First-principles data

r²SCAN run on CuEu2H4O12S2 (P21/c), 151Eu Mössbauer effect finished: isomer shift against EuF3 (Eu) = -1.1 mm/s